First-principles data

compound	space group	theory	result
RbTl2U3Se8	Cm	r²SCAN+rVV10	magnetic moment 5.00 μB per formula unit
CaSc2O4 (calcium scandate)	Pnma	r²SCAN+rVV10	magnetic moment 0.00 μB/formula unit
U3PN4	R-3m	r²SCAN	total spin moment 3.00 μB per formula unit
K2CeBiSe4	P2/m	r²SCAN+rVV10	total magnetic moment 0.00 μB per formula unit